First-principles data

Sr2ZrTiN4 (space group P4mm) / DFT-PBEsol / calculated smallest direct gap 0.816 eV
MnPtTeO6 (space group P-31c), absolute temperature 600 K / r²SCAN+U / median speed (heat carriers along the worst direction) 1.6 km/s / median lifetime (heat carriers along the worst direction) 8.5 ps
AgHfF5 (space group Immm), negative charge carriers (e⁻) / r²SCAN + SOC / Seebeck coefficient at 300 K (doping 1e+18 per cm³) -437 μV/K / Seebeck coefficient at 300 K (doping 1e+19 per cm³) -244 μV/K / Seebeck coefficient at 300 K (doping 1e+20 per cm³) -86 μV/K
Ti2Rh2AsP (space group P-4m2) / DFT-PBEsol (remark: doubtful) / static dielectric constant 25.7
Bi2MnScO6 (space group C2/c) / r²SCAN+U / quadrupole coupling size (Mn) 17.5 MHz / highest NQR line (Mn) 5.05 MHz / field gradient Vzz (Sc) -3.16 ×10²¹ V/m² / field gradient's asymmetry (Sc) 0.74 / quadrupole coupling size (Sc) 16.8 MHz / highest NQR line (Sc) 3.40 MHz
Ti4Mo (space group I4/m) / DFT-r2SCAN / lowest optical phonon at the zone centre (negative if imaginary) 56.53 cm⁻¹
Ni6Rh2Pt (space group C2/m) / DFT-r2SCAN / states at Fermi level with spin-orbit coupling 1.09 per eV per atom / cohesive energy with spin-orbit coupling 4.80 eV/atom
TiPdZnIn (space group F-43m) / DFT-r2SCAN / wavelength (dip in reflectance) 480 nm / reflectance (dip in reflectance) 36 %
MgGa5O8 (space group F-43m) / DFT-r2SCAN / interband ε2 (0.5 eV) 0.00 / interband ε2 (0.75 eV) 0.00 / interband ε2 (1 eV) 0.00 / interband ε2 (1.25 eV) 0.50 / interband ε2 (1.5 eV) 3.9 / interband ε2 (2 eV) 1.5
Cs2PuBr6 (space group Fm-3m) / r²SCAN+rVV10 / electron density of states mass 8.6 m_e / effective density of conduction states at 300 K 6.3e+20 per cm³ / distance to the next conduction band of its spin 0.00 eV / hole density of states mass 23 m_e / effective density of valence states at 300 K 2.7e+21 per cm³ / distance to the next valence band of its spin 0.09 eV
YMg3Rh8 (space group R3m) / DFT-r2SCAN / shear modulus 65.5 GPa / Young's modulus 174 GPa / Poisson ratio 0.33 / density 8.37 g/cm³ / hydrostatic bulk modulus 166 GPa / universal anisotropy index 0.44
Ag2HfO3 (space group P63) / DFT-r2SCAN / volume 15.0 Å³ per atom